Computed values

Formula	Space group	Method	Result
orthorhombic Sc6FeZn5	#71	r²SCAN	elastic constant (C11) 153 GPa; elastic constant (C12) 63.0 GPa; elastic constant (C13) 21.2 GPa; elastic constant (C22) 119 GPa; elastic constant (C23) 60.6 GPa; elastic constant (C33) 156 GPa
triclinic C11H17NO9Zn	#1	r2SCAN+rVV10	elastic constant (C45) -4.5 GPa; elastic constant (C46) 1.8 GPa; elastic constant (C56) 0.2 GPa
Sc4PtAu3	Pmm2	r²SCAN	elastic constant (C44) 34.5 GPa; elastic constant (C55) 1.5 GPa; elastic constant (C66) 58.9 GPa
monoclinic Ca3AgSi3	#12	r²SCAN	elastic constant (C46) 6.1 GPa
orthorhombic MnCo4Al3	#47	r²SCAN	elastic constant (C11) 246 GPa; elastic constant (C12) 115 GPa; elastic constant (C13) 122 GPa; elastic constant (C22) 349 GPa; elastic constant (C23) 59.8 GPa; elastic constant (C33) 360 GPa
BiIn3S4	Cc	r2SCAN+rVV10	elastic constant (C44) 11.5 GPa; elastic constant (C55) 17.8 GPa; elastic constant (C66) 18.2 GPa; elastic constant (C15) 0.8 GPa; elastic constant (C25) -5.4 GPa; elastic constant (C35) -8.0 GPa
triclinic Sr3LaMn2Ti2O12	#1	r2SCAN+U	elastic constant (C45) 2.1 GPa; elastic constant (C46) 2.7 GPa; elastic constant (C56) 1.2 GPa
monoclinic Mg2Ti3VS8	#8	r²SCAN	elastic constant (C11) 125 GPa; elastic constant (C12) 61.4 GPa; elastic constant (C13) 53.7 GPa; elastic constant (C22) 133 GPa; elastic constant (C23) 56.8 GPa; elastic constant (C33) 135 GPa